Calculated properties

PbGe9 [Cm, No. 8] by PBEsol => unit cell volume 488.2 Å³, number of atoms in the cell 20
MnMg2F6 [P4_2/mnm, No. 136] by r2SCAN => volume of the conventional unit cell (18 atoms) 208.3 Å³
Ba4SbTe2I [P2, No. 3] by r2SCAN => volume of the conventional unit cell (16 atoms) 717.6 Å³, volume per atom 44.85 Å³
Cr3Mg2N5 [R-3m, No. 166] by r2SCAN => cell volume (hexagonal axes, Z = 3) 274.2 Å³, volume per atom 9.140 Å³
PtK2H4 [P4_2/mnm, No. 136] by r2SCAN => conventional cell volume 252.7 Å³, number of atoms in the cell 14
SnGe [P6_3mc, No. 186] by PBE => cell volume 121.0 Å³, number of formula units Z 2
OsK2Rb3O6 [C2/m, No. 12] by r2SCAN => conventional cell volume 425.5 Å³, number of formula units Z 2
CaBa2P2 [P2_1/c, No. 14] by HSE06 => cell volume (Z = 4) 670.8 Å³
Sc2BN3 [P-3m1, No. 164] by MACE-MPA-0 (machine-learned potential) => volume of the unit cell (Z = 1) 57.94 Å³
Cd2GeSiAs4 [I-4, No. 82] by PET-MAD-S 1.6 (machine-learned potential) => unit cell volume 394.0 Å³, number of formula units Z 2
double perovskite BiNaCs2F6 by MACE-MPA-0 (machine-learned potential) => conventional cell volume 830.1 Å³, number of atoms in the cell 40, volume per atom 20.75 Å³
Nb6ON5 [I4/mmm, No. 139] by SOGGA => cell volume 296.9 Å³, number of atoms in the cell 24
Ti11Ni4Ga9 [Cmmm] by r2SCAN => volume of the unit cell 710.9 Å³, number of formula units Z 2, volume per atom 14.81 Å³
Ag2HgSnS2TeSe [P1] by HSE06 => conventional cell volume 222.1 Å³, number of formula units Z 1
magnesium metastannate [R3m, No. 160] by SevenNet-0+D3(BJ) (machine-learned potential) => unit cell volume (hexagonal axes) 178.3 Å³, number of atoms in the cell 15, volume per atom 11.88 Å³
PdRuHf2P2 [I-42d, No. 122] by HSE06 => unit-cell volume 416.8 Å³, number of atoms in the cell 24, volume per atom 17.37 Å³
ZnSr2GeS5 [P2_1/c, No. 14] by r2SCAN => cell volume V 883.4 Å³, number of atoms in the cell 36
PaCuGe [P63/mmc] by PBEsol => unit cell volume 110.7 Å³, number of formula units Z 2
MgBe3Se4 [P-4m2] by r2SCAN => conventional cell volume 154.0 Å³, number of atoms in the cell 8
BeMnTa [Imma, No. 74] by r2SCAN => conventional cell volume 152.6 Å³, number of formula units Z 4
VTa2NbC4 [P4/mmm, No. 123] by PBEsol => conventional cell volume (Z = 1) 84.16 Å³
Cs2KTlF6 [Fm-3m] by r2SCAN+rVV10 => unit cell volume 808.4 Å³, number of formula units Z 4
Sr3Nb2As4 [P21/c] by r2SCAN => unit cell volume (Z = 4) 972.4 Å³, volume per atom 27.01 Å³
Ti2HfC3 [Immm] by PBEsol => volume of the unit cell (12 atoms) 128.6 Å³